CaAgAu2Zn4 [R-3m] was studied in DFT-r2SCAN, where its unscreened free-electron (Drude) plasma energy equals 6.44 eV, its smallest principal value of unscreened ħω_p equals 4.34 eV, its lowest volume plasmon energy Ep equals 7.42 eV, its −ε′/ε″ (633 nm) equals 1.1, its solar absorptivity of the opaque material equals 24 % and its VLT (10 nm film) equals 30 %.
K4PtAs2 [R-3m] (at 300 K) was studied in r2SCAN+rVV10, where its median mean free path of heat carriers equals 16 nm, its median speed of heat-carrying phonons equals 1.6 km/s and its median relaxation time of heat-carrying phonons equals 8.7 ps.
Within DFT-r2SCAN, Li3Nb6O11 [P-3m1, trigonal] is found to have an average net Bader charge per Li atom of 0.91 e, an average net Bader charge per Nb atom of 1.92 e and an average net Bader charge per O atom of -1.29 e.
kappa-phase Hf9Mo4P was studied in DFT-r2SCAN, where its N(EF) including spin-orbit coupling equals 0.58 per eV per atom.
Within r2SCAN+rVV10, Fd-3m C(100) on P-4m2 AlGaAs2(001) [zincblende (100)] is found to have a shortest film–substrate distance of 2.01 Å.
Within r2SCAN+U, La2CuFeO6 [P21/c] is found to have a volume of 11.9 Å3/atom.
Within DFT-r2SCAN, CoSi3Sm [I4mm, tetragonal] is found to have an unscreened plasma frequency of 4.01 eV, an rms electron group velocity at EF of 5.56 ×10⁵ m/s, a λ × ρ0 of 18.4 ×10⁻¹⁶ Ω m², a ħω_p,min of 3.39 eV, a largest principal plasma frequency of 4.28 eV and a ρλ product along the best axis of 17.4 ×10⁻¹⁶ Ω m².
Within DFT-r2SCAN, Ge2TeZr5 [I4/mcm, tetragonal] is found to have a D(EF) of 0.57 per eV per atom.
In2ZnZr [I4/mmm, tetragonal] was studied in PBEsol+SOC (remark: doubtful: it includes the strain energy of another functional's geometry), where its E_form equals -0.20 eV/atom.
Within DFT-r2SCAN, CuSi2Sr [Pnma, orthorhombic] is found to have an occupation n_3d per Cu atom of 9.7, a barycentre of the filled part of the Cu 3d band referenced to the Fermi energy of -3.40 eV, an occupation n_3p per Si atom of 3.4 and a barycentre of the filled part of the Si 3p band referenced to the Fermi energy of -3.15 eV.
Within r2SCAN+U, FeO5SbSr [Pbam, orthorhombic] is found to have a rigidity modulus of 60 GPa and a Young's modulus (Y) of 155 GPa.
C7H5N4Tl [C2/c, monoclinic] was studied in r2SCAN+rVV10, where its C–H nearest-neighbor distance equals 1.08 Å, its N–N nearest-neighbor distance equals 1.31 Å, its C–N nearest-neighbor distance equals 1.34 Å, its C–C nearest-neighbor distance equals 1.38 Å and its Tl–N nearest-neighbor distance equals 2.80 Å.
Ba6Br2S3Se [C2/m, monoclinic] was studied in r2SCAN+rVV10, where its λ at the reflectance dip equals 650 nm and its reflectance at the dip equals 1 %.
Within DFT-r2SCAN, Ga3Pt3Y [R-3, rhombohedral] is found to have an occupation n_4d per Y atom of 2.1, a barycentre of the filled part of the Y 4d band referenced to the Fermi energy of -3.21 eV, an occupation n_5d per Pt atom of 8.9, a barycentre of the filled part of the Pt 5d band referenced to the Fermi energy of -3.81 eV, an occupation n_4s per Ga atom of 1.1 and a barycentre of the filled part of the Ga 4s band referenced to the Fermi energy of -7.11 eV.
GeLiNbO5 [Pnma, orthorhombic] was studied in DFT-r2SCAN, where its low-frequency dielectric constant equals 12.6.
Within DFT-r2SCAN, TaNbAl6 [P4/mmm] is found to have a crystallographic density Dx of 5.444 g/cm³, an average nearest-neighbor distance ⟨dNN⟩ of 2.742 Å, an a-axis lattice constant of 4.918 Å, a length of lattice vector c of 5.496 Å and an avg. NN distance at the Al site (8 neighbors) of 2.799 Å.
Au2Bi3 [C2/c] was studied in r2SCAN+rVV10, where its ρλ product along the least favorable axis equals 20.2 ×10⁻¹⁶ Ω m².
Within DFT-HSE06, CoHf2P [Amm2, orthorhombic] is found to have a calculated VBM–CBM gap of 0.00 eV.
Be2SSe [I-42d] (at 10 GPa) was studied in DFT-PBEsol, where its lowest zone-centre optic mode frequency (negative when imaginary) equals 152.7 cm⁻¹, its isotropic average of the lattice thermal conductivity tensor at 300 K equals 83.01 W/m-K, its κL perpendicular to c at 300 K equals 82.71 W/m-K, its c-axis component of the lattice thermal conductivity tensor at 300 K equals 83.61 W/m-K and its average lattice thermal conductivity of the isotopically pure crystal at 300 K equals 109.4 W/m-K.
Within DFT-r2SCAN, Pd2AgBi2 [Immm] is found to have a N(EF) including spin-orbit coupling of 0.40 per eV per atom.
Within DFT-HSE06, S2Sc2Se [C2/c, monoclinic] is found to have a calculated VBM–CBM gap of 2.26 eV.
In2Ga5Al [P-1] was studied in DFT-r2SCAN (remark: metallic, and in good metals electrons carry most of the heat), where its K/μ equals 2.76, its longitudinal wave velocity equals 3.53 km/s, its transverse acoustic velocity equals 1.75 km/s, its average acoustic velocity equals 1.96 km/s, its Debye temperature (ΘD) equals 213 K and its glass limit of κ_lat equals 0.52 W/m-K.
CaIrSr2 [Pnma, orthorhombic] was studied in DFT-r2SCAN, where its unscreened plasma frequency equals 2.16 eV, its rms electron group velocity at EF equals 3.63 ×10⁵ m/s, its λ × ρ0 equals 40.1 ×10⁻¹⁶ Ω m², its ħω_p,min equals 2.08 eV, its largest principal plasma frequency equals 2.30 eV and its ρλ product along the best axis equals 37.1 ×10⁻¹⁶ Ω m².
Gd3MgAlS7 [P63] was studied in DFT-HSE06, where its calculated VBM–CBM gap equals 3.44 eV.
Within DFT-r2SCAN, Ag14AuSn [Amm2, orthorhombic] is found to have an average net Bader charge per Ag atom of 0.00 e, an average net Bader charge per Au atom of -0.47 e and an average net Bader charge per Sn atom of 0.43 e.
Within r2SCAN+U, Co2Na7O6 [Cc, monoclinic] is found to have an elastic stiffness constant C11 of 69.8 GPa, an elastic stiffness constant C12 of 35.9 GPa, an elastic stiffness constant C13 of 31.0 GPa, an elastic stiffness constant C22 of 84.5 GPa, an elastic stiffness constant C23 of 35.9 GPa and an elastic stiffness constant C33 of 102 GPa.
CoPtSc2 [P4/mmm, tetragonal] was studied in DFT-r2SCAN, where its ⟨V_Bader⟩(Sc) equals 10.4 Å3, its ⟨V_Bader⟩(Co) equals 19.8 Å3 and its ⟨V_Bader⟩(Pt) equals 26.6 Å3.
Within r2SCAN+U, Ni9O10Zn [P-1, triclinic] is found to have an energy above the hull (EAH) of 13 meV per atom and a crystallographic density Dx of 6.80 g/cm³.
Within HSE06 with spin–orbit coupling, holes in CSi7 [P-43m, cubic] is found to have a maximum power factor divided by relaxation time at 300 K with a Seebeck coefficient magnitude of at least 100 μV/K of 13 ×10¹⁰ W/(m K² s) and a maximum power factor divided by relaxation time at 600 K with a Seebeck coefficient magnitude of at least 100 μV/K of 42 ×10¹⁰ W/(m K² s).
Within DFT-r2SCAN, ordered Sr0.5Ca0.5PdSn2 [Amm2, orthorhombic] is found to have a Pd–Sn nearest-neighbor distance of 2.77 Å, a Ca–Pd nearest-neighbor distance of 3.14 Å and a Sr–Pd nearest-neighbor distance of 3.15 Å.
Within DFT-r2SCAN, BaBiSnF7 [P21/c] is found to have an E_form of -3.05 eV/atom.
Within GW (G0W0 from HSE06), Ag3BiCd2O6 [C2/m, monoclinic] is found to have a renormalisation factor Z at the valence-band maximum of 0.77 and a QP renormalization factor Z_CBM of 0.81.